Simulation summary

Within r²SCAN, Ba3AgAu2 (Cmmm) is found to have an imaginary part of the interband dielectric function at 0.5 eV of 10, an imaginary part of the interband dielectric function at 0.75 eV of 3.3, an imaginary part of the interband dielectric function at 1 eV of 3.6, an imaginary part of the interband dielectric function at 1.25 eV of 5.3, an imaginary part of the interband dielectric function at 1.5 eV of 6.8 and an imaginary part of the interband dielectric function at 2 eV of 5.7. SrYPdSe3 (Cmcm) was studied in r²SCAN, where its imaginary part of the interband dielectric function at 3 eV equals 5.5 and its imaginary part of the interband dielectric function at 5 eV equals 5.7. Within r²SCAN, Ba2Ag4In3Sn (P-4m2) is found to have an imaginary part of the interband dielectric function at 3 eV of 6.0 and an imaginary part of the interband dielectric function at 5 eV of 5.2. MgZrIn2 (Cmmm) was studied in r²SCAN, where its imaginary part of the interband dielectric function at 0.5 eV equals 29, its imaginary part of the interband dielectric function at 0.75 eV equals 33, its imaginary part of the interband dielectric function at 1 eV equals 35, its imaginary part of the interband dielectric function at 1.25 eV equals 37, its imaginary part of the interband dielectric function at 1.5 eV equals 26 and its imaginary part of the interband dielectric function at 2 eV equals 22. Mg2IrGe2 (P4/mbm) was studied in r²SCAN, where its imaginary part of the interband dielectric function at 3 eV equals 11 and its imaginary part of the interband dielectric function at 5 eV equals 12. Ca12PdZn6 (Im-3) was studied in r²SCAN, where its imaginary part of the interband dielectric function at 3 eV equals 2.9 and its imaginary part of the interband dielectric function at 5 eV equals 2.6. RhPtIn (P63/mmc) was studied in r²SCAN, where its imaginary part of the interband dielectric function at 3 eV equals 9.9 and its imaginary part of the interband dielectric function at 5 eV equals 6.2. Ag5TeO4 (C2/m) was studied in r²SCAN, where its imaginary part of the interband dielectric function at 0.5 eV equals 0.49, its imaginary part of the interband dielectric function at 0.75 eV equals 3.7, its imaginary part of the interband dielectric function at 1 eV equals 9.4, its imaginary part of the interband dielectric function at 1.25 eV equals 5.6, its imaginary part of the interband dielectric function at 1.5 eV equals 4.4 and its imaginary part of the interband dielectric function at 2 eV equals 3.2. Nb3Ru5B2 (P4/mbm) was studied in r²SCAN, where its imaginary part of the interband dielectric function at 3 eV equals 33 and its imaginary part of the interband dielectric function at 5 eV equals 17. HfZrAuN (Cmcm) was studied in r²SCAN, where its imaginary part of the interband dielectric function at 0.5 eV equals 40, its imaginary part of the interband dielectric function at 0.75 eV equals 38, its imaginary part of the interband dielectric function at 1 eV equals 31, its imaginary part of the interband dielectric function at 1.25 eV equals 27, its imaginary part of the interband dielectric function at 1.5 eV equals 29 and its imaginary part of the interband dielectric function at 2 eV equals 21. Within r²SCAN, ZrCo3B2 (P6/mmm) is found to have an imaginary part of the interband dielectric function at 3 eV of 15 and an imaginary part of the interband dielectric function at 5 eV of 8.1. Ca3Ga2 (Immm) was studied in r²SCAN, where its imaginary part of the interband dielectric function at 0.5 eV equals 8.1, its imaginary part of the interband dielectric function at 0.75 eV equals 18, its imaginary part of the interband dielectric function at 1 eV equals 25, its imaginary part of the interband dielectric function at 1.25 eV equals 30, its imaginary part of the interband dielectric function at 1.5 eV equals 24 and its imaginary part of the interband dielectric function at 2 eV equals 15. Within r²SCAN, Ba3Ga2Al3 (P63/mmc) is found to have an imaginary part of the interband dielectric function at 3 eV of 14 and an imaginary part of the interband dielectric function at 5 eV of 4.7. Within r²SCAN, ZrFe4P2 (P42/mnm) is found to have an imaginary part of the interband dielectric function at 0.5 eV of 75, an imaginary part of the interband dielectric function at 0.75 eV of 45, an imaginary part of the interband dielectric function at 1 eV of 38, an imaginary part of the interband dielectric function at 1.25 eV of 29, an imaginary part of the interband dielectric function at 1.5 eV of 24 and an imaginary part of the interband dielectric function at 2 eV of 18. Within r²SCAN, Li8HgGa2 (R-3m) is found to have an imaginary part of the interband dielectric function at 0.5 eV of 61, an imaginary part of the interband dielectric function at 0.75 eV of 46, an imaginary part of the interband dielectric function at 1 eV of 23, an imaginary part of the interband dielectric function at 1.25 eV of 17, an imaginary part of the interband dielectric function at 1.5 eV of 11 and an imaginary part of the interband dielectric function at 2 eV of 3.8. Within r²SCAN+rVV10, Sr9Sb3N2 (P-3m1) is found to have an imaginary part of the interband dielectric function at 3 eV of 8.8 and an imaginary part of the interband dielectric function at 5 eV of 5.6. Y3In2Al (Cmmm) was studied in r²SCAN, where its imaginary part of the interband dielectric function at 3 eV equals 12 and its imaginary part of the interband dielectric function at 5 eV equals 5.1. TmNi2P2 (I4/mmm) was studied in r²SCAN, where its imaginary part of the interband dielectric function at 3 eV equals 13 and its imaginary part of the interband dielectric function at 5 eV equals 8.0. V4WRu (Cmmm) was studied in r²SCAN, where its imaginary part of the interband dielectric function at 3 eV equals 25 and its imaginary part of the interband dielectric function at 5 eV equals 13. Within r²SCAN, La5Sn3As (P63/mcm) is found to have an imaginary part of the interband dielectric function at 0.5 eV of 25, an imaginary part of the interband dielectric function at 0.75 eV of 28, an imaginary part of the interband dielectric function at 1 eV of 27, an imaginary part of the interband dielectric function at 1.25 eV of 16, an imaginary part of the interband dielectric function at 1.5 eV of 14 and an imaginary part of the interband dielectric function at 2 eV of 16. U2Co2Sn (P4/mbm) was studied in r²SCAN, where its imaginary part of the interband dielectric function at 3 eV equals 16 and its imaginary part of the interband dielectric function at 5 eV equals 11. Within r²SCAN, SrPtZn2Sn (Imm2) is found to have an imaginary part of the interband dielectric function at 0.5 eV of 51, an imaginary part of the interband dielectric function at 0.75 eV of 40, an imaginary part of the interband dielectric function at 1 eV of 31, an imaginary part of the interband dielectric function at 1.25 eV of 28, an imaginary part of the interband dielectric function at 1.5 eV of 28 and an imaginary part of the interband dielectric function at 2 eV of 18. Within r²SCAN, MgPd5Al2 (Pbam) is found to have an imaginary part of the interband dielectric function at 0.5 eV of 59, an imaginary part of the interband dielectric function at 0.75 eV of 70, an imaginary part of the interband dielectric function at 1 eV of 57, an imaginary part of the interband dielectric function at 1.25 eV of 43, an imaginary part of the interband dielectric function at 1.5 eV of 34 and an imaginary part of the interband dielectric function at 2 eV of 19. Y2ScPd (P4/mmm) was studied in r²SCAN, where its imaginary part of the interband dielectric function at 3 eV equals 7.4 and its imaginary part of the interband dielectric function at 5 eV equals 6.2.